Simulation summary

crystal, symmetry, functional, remark, result
BaCu2HfSe4, I222, DFT (PBEsol), -, conventional cell volume (Z = 2) 408.8 Å³
YNiIn2, "Cmcm, #63", r2SCAN+rVV10, -, conventional cell volume (16 atoms) 325.1 Å³
Hf2NbPt, "Fm-3m, #225", WC, -, conventional cell volume (16 atoms) 288.4 Å³
YZrAs, "P4/nmm, #129", DFT (r2SCAN), -, conventional cell volume 134.6 Å³; number of formula units Z 2
KCu2Te2, "I4/mmm, #139", r2SCAN+rVV10, -, conventional cell volume 251.0 Å³; number of formula units Z 2
MgHgSn2As4, "I-4, #82", hybrid DFT (HSE06), -, conventional cell volume 447.3 Å³; number of formula units Z 2; volume per atom 27.96 Å³
CdNiTe2, "R-3m, #166", PET-OMat-S (machine-learned potential), -, conventional cell volume (hexagonal axes) 280.2 Å³; number of formula units Z 3
TiPtS2Se2, P3m1, r2SCAN+D3(BJ), -, conventional cell volume (Z = 1) 123.6 Å³
InAlSb2, R3m, DFT (LDA), -, conventional cell volume (hexagonal axes) 371.5 Å³; number of formula units Z 3; volume per atom 30.96 Å³
Pt4NiAg, "P4/mmm, #123", EAM (force field), -, conventional cell volume (Z = 1) 86.42 Å³
SrYKSe3, "Cmcm, #63", DFT (r2SCAN), doubtful: the cell may not be fully relaxed, conventional cell volume (24 atoms) 1308 Å³; volume per atom 54.51 Å³
CuAuInAlTe4, "C2, #5", r2SCAN+D3(BJ), -, conventional cell volume (Z = 2) 474.0 Å³; volume per atom 29.62 Å³
TiFeO3, "Cmcm, #63", PET-OMat-S (machine-learned potential), -, conventional cell volume (Z = 4) 204.7 Å³
Sb2B4O9, "P1, #1", DFT (PBE), -, conventional cell volume 488.4 Å³; number of atoms in the cell 15
HfZrSeS5, "Pm, #6", r2SCAN+rVV10, -, conventional cell volume 338.2 Å³; number of formula units Z 2
NaCu(SO4)F, "C2/c, #15", r2SCAN+U, -, conventional cell volume (32 atoms) 370.9 Å³; volume per atom 11.59 Å³
Bi2Ge2Se7, "C2/m, #12", WC, -, conventional cell volume 647.8 Å³; number of atoms in the cell 22
Pd8CuNiIn6, "I4/mmm, #139", DFT (r2SCAN), -, conventional cell volume (32 atoms) 522.9 Å³
cubic ScPb2TaO6, -, DFT (PBEsol), -, conventional cell volume (Z = 4) 533.3 Å³
GeSi7, "Cmm2, #35", rev-vdW-DF2, -, conventional cell volume 349.5 Å³; number of formula units Z 2
Sr2TiHfO6, "Amm2, #38", DFT (PBE), -, conventional cell volume 268.4 Å³; number of formula units Z 2
W2AuAl, "I4/mmm, #139", MACE-MPA-0 (machine-learned potential), -, conventional cell volume (8 atoms) 126.3 Å³
InTaO4, Pnc2, r2SCAN+D3(BJ)+SOC, -, conventional cell volume (12 atoms) 144.0 Å³
ScAg2, "I4/mmm, #139", PET-OMAD-S (machine-learned potential), -, conventional cell volume (Z = 2) 107.9 Å³